DFT results

Calculations on TaMoN2 in P-6m2, no. 187 with PBE yield a unit cell volume (8 atoms) of 83.77 Å³.
With PBEsol, we obtain for Sc3Co2Si4 in C2/m a unit cell volume of 269.9 Å³ and a number of formula units Z of 2.
Calculations on HfFeCo2 in P4/mmm, no. 123 with r²SCAN yield a unit cell volume of 54.60 Å³, a number of formula units Z of 1 and a volume per atom of 13.65 Å³.
With r²SCAN, we obtain for MnCo5Ga2 in R-3m, no. 166 a unit cell volume (hexagonal axes) of 276.5 Å³ and a number of formula units Z of 3.
Calculations on FrNp3O9 in P2/m, no. 10 with r²SCAN yield a unit cell volume (Z = 1) of 232.7 Å³.
Calculations on HfZr3GaSi in C2, no. 5 with HISS yield a unit cell volume (Z = 2) of 236.1 Å³ and a volume per atom of 19.68 Å³.
With PBEsol, we obtain for CdS in R3m, no. 160 a unit cell volume (hexagonal axes) of 741.1 Å³, a number of atoms in the cell of 30 and a volume per atom of 24.70 Å³.
Calculations on ordered ScHf0.5Zr0.5Ti2Sb2 in Amm2, no. 38 with PET-OMat-S (machine-learned potential) yield a unit cell volume (24 atoms) of 498.1 Å³.
Calculations on Tl2SrZn2S4 in C2/m, no. 12 with PBEsol yield a unit cell volume of 439.3 Å³, a number of atoms in the cell of 18 and a volume per atom of 24.41 Å³.
Calculations on tetragonal CsAuI3 perovskite in I4/mmm, no. 139 with r2SCAN0 yield a unit cell volume (Z = 4) of 865.8 Å³.
With r2SCAN+rVV10, we obtain for CsSbSiS4 in P2_1/m, no. 11 a unit cell volume (Z = 2) of 387.7 Å³ and a volume per atom of 27.69 Å³.
Calculations on zinc-blende CdSe with PBEsol yield a unit cell volume of 225.9 Å³ and a number of atoms in the cell of 8.
With SevenNet-l3i5 (machine-learned potential), we obtain for Y5P4Sb in R-3m, no. 166 a unit cell volume (hexagonal axes) of 726.9 Å³ and a number of formula units Z of 3.
With r²SCAN, we obtain for ZrTi2Ni2Pd2As4 in Pm, no. 6 a unit cell volume of 177.9 Å³, a number of formula units Z of 1 and a volume per atom of 16.17 Å³.
Calculations on MgCu4Sn in F-43m with r²SCAN yield a unit cell volume of 341.8 Å³ and a number of formula units Z of 4.
With HSE06, we obtain for Al2B2PAs3 in Cm, no. 8 a unit cell volume of 278.4 Å³ and a number of atoms in the cell of 16.
Calculations on Hf2Sn in Fmmm, no. 69 with HSE06 yield a unit cell volume (12 atoms) of 261.3 Å³.
Calculations on IrPtAl2 in P4/mmm, no. 123 with r²SCAN yield a unit cell volume of 55.60 Å³ and a number of formula units Z of 1.
Calculations on TlAgSe2 in P-31m, no. 162 with PBE0 yield a unit cell volume of 1033 Å³ and a number of formula units Z of 6.
Calculations on Ti3Te2S4 in R-3m, no. 166 with r2SCAN+rVV10 yield a unit cell volume (hexagonal axes) of 588.3 Å³ and a number of atoms in the cell of 27.
Calculations on La5YAg4 in P4/mmm with PBEsol yield a unit cell volume (Z = 1) of 277.9 Å³.
With r²SCAN, we obtain for Nd4MgIr in F-43m a unit cell volume of 2840 Å³ and a number of formula units Z of 16.
Calculations on YCo5 in P6/mmm with SevenNet-0 (machine-learned potential) yield a unit cell volume of 83.08 Å³ and a number of atoms in the cell of 6.
With HSE06, we obtain for Mg5Y3 in I4/mmm, no. 139 a unit cell volume (Z = 2) of 420.1 Å³.